{"compound": "ZrTaSi₂", "space_group": "P2₁/m", "method": "HSE06", "volume of the conventional unit cell [Å³]": 129.5, "number of atoms in the cell": 8, "volume per atom [Å³]": 16.18}
{"compound": "CaNi₂SiP", "space_group": "P4/nmm", "method": "r2SCAN", "volume of the conventional unit cell (Z = 2) [Å³]": 143.3}
{"compound": "Si₃GeN₄O₂", "space_group": "P1", "method": "MACE-MPA-0 (machine-learned potential)", "volume of the conventional unit cell [Å³]": 126.7, "number of formula units Z": 1, "volume per atom [Å³]": 12.67}
{"compound": "CoIr₂Si₆", "space_group": "Immm", "method": "PET-OMat-S (machine-learned potential)", "volume of the conventional unit cell [Å³]": 265.1, "number of formula units Z": 2, "volume per atom [Å³]": 14.73}
{"compound": "Re₂B", "space_group": "I4/mcm", "method": "r2SCAN", "volume of the conventional unit cell [Å³]": 137.9, "number of formula units Z": 4}
{"compound": "Li3PTe2Se2", "space_group": "Pc", "method": "PET-OMat-S (machine-learned potential)", "volume of the conventional unit cell (16 atoms) [Å³]": 430.0}
{"compound": "CaPdN", "space_group": "P4₂/mmc", "method": "r2SCAN", "volume of the conventional unit cell [Å³]": 99.73, "number of atoms in the cell": 6}
{"compound": "SrMg₂Sb₂", "space_group": "C2/m", "method": "PBEsol", "volume of the conventional unit cell (10 atoms) [Å³]": 297.0, "volume per atom [Å³]": 29.70}
{"compound": "RbPb₂O₆I", "space_group": "Fm-3m", "method": "PBE", "volume of the conventional unit cell [Å³]": 679.3, "number of atoms in the cell": 40}
{"compound": "Hf₃ZrGeSi", "space_group": "C2", "method": "rev-vdW-DF2", "volume of the conventional unit cell (12 atoms) [Å³]": 230.2}
{"compound": "TiMnPd6", "space_group": "P4/mmm", "method": "PBEsol", "volume of the conventional unit cell [Å³]": 115.0, "number of formula units Z": 1}
{"compound": "NiAgPd₂In₂", "space_group": "P3m1", "method": "r2SCAN", "volume of the conventional unit cell [Å³]": 97.59, "number of atoms in the cell": 6, "volume per atom [Å³]": 16.27}
{"compound": "ZnSnO₃", "space_group": "R32", "method": "PBEsol", "volume of the conventional unit cell (hexagonal axes) [Å³]": 341.7, "number of atoms in the cell": 30}
{"compound": "SrCa3Rh", "space_group": "Pm-3m", "method": "PBEsol", "volume of the conventional unit cell [Å³]": 173.0, "number of formula units Z": 1}
{"compound": "Tl₂RuF₆", "space_group": "C2/m", "method": "r2SCAN", "volume of the conventional unit cell (18 atoms) [Å³]": 293.0}
{"compound": "Sn2CGe", "space_group": "P3m1", "method": "rev-vdW-DF2", "volume of the conventional unit cell [Å³]": 259.8, "number of atoms in the cell": 12}
{"compound": "Li₄Co₃MnO₈", "space_group": "P-1", "method": "r²SCAN+U", "volume of the conventional unit cell [Å³]": 131.8, "number of atoms in the cell": 16}
{"compound": "ScHf₅N₃", "space_group": "C2/m", "method": "r2SCAN", "volume of the conventional unit cell (Z = 4) [Å³]": 553.3}
{"compound": "Sr3MgGe2O8", "space_group": "P-3m1", "method": "r2SCAN", "volume of the conventional unit cell (14 atoms) [Å³]": 189.4}
{"compound": "IrAsSe", "space_group": "P2₁3", "method": "r2SCAN", "volume of the conventional unit cell (12 atoms) [Å³]": 212.9}
{"compound": "RbTaSBr₄", "space_group": "C2", "method": "LDA", "volume of the conventional unit cell (Z = 2) [Å³]": 392.2}
{"compound": "Zr₂AgZn₆", "space_group": "P6/mmm", "method": "PET-OMAD-S (machine-learned potential)", "volume of the conventional unit cell (9 atoms) [Å³]": 143.7}
{"compound": "NbNO", "space_group": "C2/m", "method": "SevenNet-l3i5+D3(BJ) (machine-learned potential)", "volume of the conventional unit cell (24 atoms) [Å³]": 332.7}
{"compound": "Ca2Ga2O5", "space_group": "Ima2", "method": "PBE", "volume of the conventional unit cell (36 atoms) [Å³]": 450.1, "volume per atom [Å³]": 12.50}